DFT results

We ran r²SCAN+rVV10 on amorphous Si79B11Li10 oxide (remark: a learned potential made the glass) and found that its harmonic heat capacity (500 K) is 1.03 J/(g K) and its harmonic heat capacity (600 K) is 1.10 J/(g K). When hexagonal Al3AuCu2Zr3 in No. 189 is calculated with PBEsol, the lowest optical phonon at the zone centre (negative if imaginary) is 108.4 cm⁻¹. When Cu4ZnAl3 in Pmma is calculated with r2SCAN, the interband ε2 (3 eV) is 14 and the interband ε2 (5 eV) is 6.1. When tetragonal CaO2Zn in No. 115 is calculated with PBEsol (remark: doubtful: the cell is unstable against strain in DFT), the elastic constant C11 is 166.8 GPa, the elastic constant C12 is 186.9 GPa, the elastic constant C13 is 76.83 GPa, the elastic constant C33 is 56.01 GPa and the elastic constant C44 is 20.30 GPa. We ran TASK on cubic Mo7Ni in No. 229 (in the Ta7Ni lattice) and found that its magnetic moment is 0.13 μB/atom. When TiGeSi in C2/c is calculated with r2SCAN, the plasma energy is 5.2 eV, the root mean square Fermi speed is 0.65 ×10⁶ m/s, the coupling weighted logarithmic mean phonon energy is 25 meV, the coupling weighted root mean square phonon energy is 29 meV, the lambda times mean square phonon energy is 260 meV² and the phonon energy below which half of lambda lies is 27 meV. We ran r²SCAN+rVV10 on hexagonal HSe2V in No. 194 and found that its barrier to sliding is 2.68 meV/Å² and its barrier to sliding, at the harder gap if there are two is 2.68 meV/Å². We ran r²SCAN+U on tetragonal FMnO in No. 92 (600 K) and found that its cubic forces at classical thermal displacements percent of harmonic is 22, its four phonon percent of heat carrying phonons scattering is 17 and its tunnelling percent of conductivity is 13. When tetragonal AuNbRh2 in No. 123 is calculated with r2SCAN, the colour CIELAB (L*) is 84, the colour CIELAB (a*) is 0.00, the colour CIELAB (b*) is -1 and the colour CIELAB (C*) is 1. When CuAlS2 (I-42d) is measured, a = 5.323, c = 10.44 Å (chalcopyrite, 298 K). When chalcopyrite CuAlS2 in I-42d is calculated with r2SCAN, the lattice constant a is 5.294 Å and the lattice constant c is 10.478 Å. We ran HSE06 on monoclinic Bi2NiO8Pt in No. 10 and found that its density of states within about 0.4 eV of the Fermi level is 0.015 states/eV per atom and its largest spin moment on one atom is 1.711 μB. When Ti2WMoCo8 in P3m1 is calculated with PBEsol, the density of states within about 0.4 eV of the Fermi level is 1.428 states/eV per atom, the spin polarisation near the Fermi level is -12.18 % and the largest spin moment on one atom is 0.791 μB. We ran r2SCAN on tetragonal Ba2NiPd3Sb4 in No. 115 and found that its quadrupole coupling size (Ni) is 3.66 MHz and its highest NQR line (Ni) is 1.83 MHz. We ran HSE06 on hexagonal In2RuZr6 in No. 189 and found that its lowest optical phonon at the zone centre (negative if imaginary) is 69.44 cm⁻¹. When Pd3Pt2In4 in C2/m is calculated with r2SCAN, the nearest neighbours (Pd–In) is 2.69 Å and the nearest neighbours (Pt–In) is 2.77 Å. We ran PBEsol on NiWF6 in R-3 and found that its formation energy is -2.10 eV/atom. We ran r²SCAN+U and HSE06 on trigonal Mn2O9Sr3Ta in No. 164 and found that its electronic permittivity is 7.44, its ionic permittivity is 22.8, its refractive index is 2.73, its birefringence is 0.075, its reflectance below the gap is 0.215 and its electronic polarisability is 29.3 Å³ per formula unit. When LaIrZnAl in R3m is calculated with r2SCAN, the states at Fermi level with spin-orbit coupling is 0.52 per eV per atom and the cohesive energy with spin-orbit coupling is 4.51 eV/atom. When hexagonal Mg3S2Te in No. 186 is calculated with SevenNet-0 (machine-learned potential), the bulk modulus is 44 GPa. When YMg4Co in Pmma is calculated with r2SCAN, the shear modulus is 29.6 GPa, the Young's modulus is 73.9 GPa, the Poisson ratio is 0.25, the density is 3.13 g/cm³, the hydrostatic bulk modulus is 49.3 GPa and the universal anisotropy index is 1.9. We ran r2SCAN on tetragonal AlZr4 in No. 87 and found that its states at the Fermi level per eV per atom of its element (Zr 4d) is 1.26 and its states at the Fermi level per eV per atom of its element (Al 3p) is 0.37. When tetragonal AgAu2F8K in No. 82 is calculated with r2SCAN, the energy above hull is 47 meV/atom, the cohesive energy is 3.05 eV/atom, the density is 6.36 g/cm³ and the formation energy with spin-orbit coupling is -1.599 eV/atom. We ran r²SCAN+rVV10 on F-43m ZnTe(111)A on Immm CsO(010), fit 2 and found that its work of separation is 0.677 J/m², its shortest distance across is 2.03 Å and its interface dipole is 2.26 eV. When Ba2YO3Br in P4/nmm is calculated with r2SCAN, the nearest neighbours (Y–O) is 2.14 Å, the nearest neighbours (Ba–O) is 2.49 Å and the nearest neighbours (Y–Br) is 3.24 Å.